DFT results

Zr$_{6}$Os$_{2}$Ir (I4/mmm) by r2SCAN meta-GGA -> total spin moment per formula unit 0.00 μB
K$_{4}$TlMn$_{3}$Br$_{12}$ (Im$\bar{3}$m) by r²SCAN+U+rVV10 -> total spin moment per formula unit 0.00 μB
HfTiMn$_{3}$Ge$_{4}$ (Fmm2) by DFT (PBEsol) (remark: another spin order may be lower) -> total spin moment per formula unit 4.82 μB
Li$_{2}$InTe$_{2}$ (P$\bar{3}$m1) by r2SCAN meta-GGA -> total spin moment per formula unit 0.00 μB
Ba$_{4}$Cu$_{3}$O$_{6}$(CO$_{3}$) (R3m) by r²SCAN+U -> total spin moment per formula unit 0.00 μB
CsZnGaAs$_{2}$ (Pnma) by HSE06+D3 -> total spin moment per formula unit 0.00 μB
YAgBi$_{2}$ (P4/nmm) by vdW-DF-cx -> total spin moment per formula unit 0.00 μB
CsRbHfWB2O9 (P2_1) by r2SCAN meta-GGA -> total spin moment per formula unit 0.00 μB
VFe$_{5}$Cu$_{2}$ (I4/mmm) by PBEsol+SOC (remark: doubtful; another spin order may be lower) -> total spin moment per formula unit 10.31 μB
Na$_{4}$AgAlTe$_{4}$ (Pbca) by r²SCAN+rVV10 -> total spin moment per formula unit 0.00 μB
V2MnSn2Si4 (C2) by DFT (PBEsol) (remark: another spin order may be lower) -> total spin moment per formula unit 0.95 μB
Fe$_{3}$AlIr$_{2}$O$_{9}$ (P6$_{3}$/mcm) by r2SCAN meta-GGA (remark: the magnetic order is undecided) -> total spin moment per formula unit 5.00 μB
MnCo$_{2}$Ni (Fm$\bar{3}$m) by r2SCAN meta-GGA -> total spin moment per formula unit 7.63 μB
FeNi$_{2}$Pt (P4/mmm) by r²SCAN+rVV10 -> total spin moment per formula unit 5.31 μB
Cs$_{2}$NiCoO$_{4}$ (C2) by r²SCAN+U -> total spin moment per formula unit 0.00 μB
GaAl$_{2}$N$_{3}$ (Cc) by r2SCAN meta-GGA -> total spin moment per formula unit 0.00 μB
EuMn$_{2}$C$_{2}$ (Fddd) by PBE+U (remark: another spin order may be lower) -> total spin moment per formula unit 5.17 μB
K2NiF6 (Fm-3m) by HSE06 hybrid DFT -> total spin moment per formula unit 0.00 μB
CsH2AsO4 (Fdd2) by r2SCAN meta-GGA -> total spin moment per formula unit 0.00 μB
Sr2Bi2Te5 (P-3m1) by r2SCAN meta-GGA -> total spin moment per formula unit 0.00 μB
RbKO$_{2}$ (P$\bar{6}$2m) by r2SCAN meta-GGA -> total spin moment per formula unit 0.00 μB
Ba$_{15}$Sc$_{16}$Ir$_{4}$O$_{45}$ (C2/m) by HSEsol -> total spin moment per formula unit 0.00 μB
V$_{3}$Ru$_{4}$Ge (R$\bar{3}$m) by r2SCAN meta-GGA -> total spin moment per formula unit 1.88 μB
MoAl3 (Immm) by r2SCAN meta-GGA -> total spin moment per formula unit 0.00 μB